When zinc aluminum selenide (ZnAl2Se4) (space group Amm2) is calculated with HSEsol, the unit cell volume (14 atoms) is 329.1 Å³.

We ran r2SCAN meta-GGA on Rb2LiScSb2 (space group Pccm) and found that its conventional cell volume is 418.0 Å³ and its number of atoms in the cell is 12.

We ran optB86b-vdW on ZnSnN2 (space group P-6m2) and found that its cell volume V (4 atoms) is 60.17 Å³.

When HfTi2O6 (space group C222) is calculated with DFT (PBE), the conventional cell volume (18 atoms) is 388.3 Å³.

We ran r²SCAN+U on Ni2MoO6 (space group P6_322) and found that its cell volume (Z = 2) is 228.4 Å³.

We ran r²SCAN+rVV10 on In3AlSe6 (space group Pm) and found that its cell volume V is 264.4 Å³ and its number of formula units Z is 1.

We ran r2SCAN meta-GGA on Sr4AgO6 (space group C2/c) and found that its volume of the conventional unit cell (44 atoms) is 667.5 Å³.

When CuTcO4 (space group I4_1/a) is calculated with r²SCAN+U, the volume of the unit cell is 324.2 Å³ and the number of formula units Z is 4.